RuGa3 (space group P42/mnm), electrons
functional: r²SCAN with spin–orbit coupling
remark: The undoped crystal's own electrons and holes change the coefficient by 10 μV/K or more up to 10¹⁸ per cm³ at 600 K and up to 10²⁰ at 900 K, and the second set's often at heavier doping and lower temperature too. Those values, of which some even have their sign reversed, hang on the gap, and on giving electrons and holes the same relaxation time. HSE06 gives these bands a gap of 0.80 eV
maximum power factor divided by relaxation time at room temperature: 14 ×10¹⁰ W/(m K² s)
maximum power factor divided by relaxation time at 600 K: 30 ×10¹⁰ W/(m K² s)
maximum power factor divided by relaxation time at 900 K: 39 ×10¹⁰ W/(m K² s)

amorphous Si50N35H15 at 2.273 g/cm³
functional: r²SCAN+rVV10
remark: a learned potential made the glass
electronic contribution to the dielectric constant: 6.03
zero-frequency dielectric constant: 10.0

Pm-3m FeCo(110) on P42/mnm GeO2(110)
functional: r²SCAN+rVV10
remark: this method failed a lab check: work of separation
W_sep: 1.85 J/m^2

SrAuScS3 (space group Pnma)
functional: DFT (r2SCAN)
b-axis hole mass mh,b: 0.42 m_e
mh* along c: 2.9 m_e
effective hole mass parallel to a: 5.7 m_e

tetragonal RbSn2Cl5 (space group I4/mcm, no. 140)
functional: r²SCAN+rVV10
11 component of the elastic stiffness tensor in Voigt notation: 33.7 GPa
12 component of the elastic stiffness tensor in Voigt notation: 13.9 GPa
13 component of the elastic stiffness tensor in Voigt notation: 9.9 GPa
33 component of the elastic stiffness tensor in Voigt notation: 22.7 GPa
44 component of the elastic stiffness tensor in Voigt notation: 11.5 GPa
66 component of the elastic stiffness tensor in Voigt notation: 15.1 GPa

trigonal Bi2In4S9 (space group P-3c1, no. 165)
functional: r²SCAN shifted to the HSE06 gap
static index of refraction (electronic only): 2.95
electronic dielectric constant: 8.70
optical constant n at 589 nm: 3.39
long-wavelength birefringence: 0.048
birefringence (λ = 589 nm): 0.006
direct absorption onset at α = 1 μm⁻¹: 2.26 eV

rhombohedral Cu4In2Sn (space group R-3m, no. 166), at 3 GPa
functional: DFT (PBEsol)
mean atomic volume: 16.4 A^3/atom

rhombohedral CdMn3Br8 (space group R-3m, no. 166)
functional: r²SCAN+U+rVV10
mn* parallel to the (001) plane: 0.38 m_e
effective mass of electrons along the crystallographic c axis: 0.79 m_e